First-principles data

Ag2Na2NpTe4 (C2/m)
functional: r²SCAN+rVV10
mean atoms-in-molecules (AIM) basin volume for Na: 10.6 Å³
mean atoms-in-molecules (AIM) basin volume for Ag: 21.6 Å³
mean atoms-in-molecules (AIM) basin volume for Np: 21.9 Å³
mean atoms-in-molecules (AIM) basin volume for Te: 42.5 Å³

Ag2AlSc3 (P4/mmm)
functional: r²SCAN
mean atoms-in-molecules (AIM) basin volume for Sc: 12.3 Å³
mean atoms-in-molecules (AIM) basin volume for Ag: 27.5 Å³
mean atoms-in-molecules (AIM) basin volume for Al: 26.6 Å³

Ba5Br6GeO4 (C2/c)
functional: r²SCAN+rVV10
mean atoms-in-molecules (AIM) basin volume for Ba: 26.2 Å³
mean atoms-in-molecules (AIM) basin volume for Ge: 8.3 Å³
mean atoms-in-molecules (AIM) basin volume for O: 17.1 Å³
mean atoms-in-molecules (AIM) basin volume for Br: 37.9 Å³

La2MnNZn (P4/mmm)
functional: r²SCAN
mean atoms-in-molecules (AIM) basin volume for La: 23.6 Å³
mean atoms-in-molecules (AIM) basin volume for Mn: 18.7 Å³
mean atoms-in-molecules (AIM) basin volume for Zn: 27.4 Å³
mean atoms-in-molecules (AIM) basin volume for N: 13.3 Å³

Cs2O2ReS2 (C2/c)
functional: r²SCAN+rVV10
mean atoms-in-molecules (AIM) basin volume for Cs: 35.9 Å³
mean atoms-in-molecules (AIM) basin volume for Re: 14.8 Å³
mean atoms-in-molecules (AIM) basin volume for O: 17.2 Å³
mean atoms-in-molecules (AIM) basin volume for S: 34.2 Å³

C8H15AlN4O8P2 (P-1)
functional: r²SCAN+rVV10
mean atoms-in-molecules (AIM) basin volume for Al: 3.5 Å³
mean atoms-in-molecules (AIM) basin volume for C: 9.6 Å³
mean atoms-in-molecules (AIM) basin volume for P: 2.8 Å³
mean atoms-in-molecules (AIM) basin volume for O: 17.7 Å³
mean atoms-in-molecules (AIM) basin volume for N: 13.8 Å³
mean atoms-in-molecules (AIM) basin volume for H: 4.6 Å³

Mg3Zn2 (Immm)
functional: r²SCAN
mean atoms-in-molecules (AIM) basin volume for Mg: 7.9 Å³
mean atoms-in-molecules (AIM) basin volume for Zn: 35.8 Å³

Ag5S6Sr2Y (C2/m)
functional: r²SCAN
mean atoms-in-molecules (AIM) basin volume for Ag: 19.9 Å³
mean atoms-in-molecules (AIM) basin volume for Sr: 18.8 Å³
mean atoms-in-molecules (AIM) basin volume for Y: 14.5 Å³
mean atoms-in-molecules (AIM) basin volume for S: 26.4 Å³